First-principles data

dmitryivanovite (CaAl₂O₄), silicon at the aluminum position, crystallographic site 4e at (0.23, 0.06, 0.37), synthesis conditions most favoring the defect by r²SCAN with HSE06 band edges (remark: further charges may be stable) => formation energy ΔE_f with the Fermi level at the center of the bandgap -0.82 eV
monoclinic Cu₂CdSnSe₂S₂(100) [C2], slab: large by the study of adsorption in HSE06 (starting from r²SCAN+rVV10's structures) => E_ad of O using HSE06 2.63 eV, E_ad of S using HSE06 1.30 eV, HSE06 adsorption energy difference ΔE_O* − ΔE_S* 1.332 eV
orthorhombic CaHfO3 [Pnma], at 300 K by r²SCAN => ω at 50% κ_ph accumulation (100 nm grains) 82 cm-1, ω at 90% κ_ph accumulation (100 nm grains) 326 cm-1
tetragonal MgPd₁₄Bi [P4/mmm] by r²SCAN => bare intraband plasma frequency ħω_p 3.64 eV, smallest eigenvalue of the unscreened plasma frequency tensor 3.30 eV, −ε_1/ε_2 at 633 nm 0.60, α_s (opaque sample) 31 %, light transmittance τ_v of a 10 nm layer 24 %, hyperbolic bandwidth 0.00 eV
tetragonal La₂Ni₄BiSb₃ [P4̄m2] by r²SCAN => shortest Ni–Sb bond length 2.51 angstrom, shortest Ni–Bi bond length 2.60 angstrom, shortest La–Ni bond length 3.26 angstrom
W2Cr3Fe [R-3m] by r²SCAN => stiffness coefficient c11 421 GPa, stiffness coefficient c12 229 GPa, stiffness coefficient c13 184 GPa, stiffness coefficient c33 440 GPa, stiffness coefficient c44 99.5 GPa, stiffness coefficient c14 16.0 GPa
monoclinic C₁₆H₁₂CoO₆ [P2₁/c] by r²SCAN+rVV10 => stiffness coefficient c11 127 GPa, stiffness coefficient c12 27.4 GPa, stiffness coefficient c13 48.1 GPa, stiffness coefficient c22 24.9 GPa, stiffness coefficient c23 24.3 GPa, stiffness coefficient c33 43.0 GPa
monoclinic BaPd(PO₄)₂ [C2/m], 300 K by r²SCAN => median speed of heat-carrying phonons 2.7 km s⁻¹
Al3GaN3P [Cm] by PBEsol => cell volume per atom 12.7 Å3/atom
o-HfO₂ [Pca2₁], interstitial iron atom by r²SCAN with HSE06 band edges (remark: further charges may be stable) => N_unpaired (q = +4) 2, N_unpaired (q = +3) 1, N_unpaired (q = +2) 0.00, N_unpaired (q = +1) 3, N_unpaired (q = -1) 1, N_unpaired (q = -2) 0.00
Rb2CaCdSb2 [Ibam] by r²SCAN+rVV10 => shortest Cd–Sb bond length 2.99 angstrom, shortest Ca–Sb bond length 3.11 angstrom, shortest Rb–Sb bond length 3.63 angstrom
LaY3Mg6 [P21/m] by r²SCAN => formation energy from the elements -0.09 eV atom⁻¹
HfPdAgIn [F-43m] by r²SCAN => N(E_F) including spin-orbit coupling 0.36 per eV per atom
hexagonal RbAu₅ [P6/mmm] by HSE06 => calculated band gap 0.00 eV
monoclinic Na₂ZrSe₂S [C2/m] by r²SCAN => average electron effective mass 0.73 m_0
rhombohedral SrAu₅ [R32] by r²SCAN => number of electrons in occupied 5d states per Au atom 9.8, E_F-referenced center of mass of the occupied Au 5d partial DOS -4.04 eV